Simulation summary

| Formula | Symmetry | Method | Remark | n-type pinning energy below the conduction band minimum [eV] |
|---|---|---|---|---|
| Wadsley–Roth Nb9O21(PO4) | #82 | r2SCAN with HSE06 band edges | only lower bounds; By its imaginary polar vibration the perfect crystal would distort at 0 K, and these numbers are for the undistorted form | -0.55 |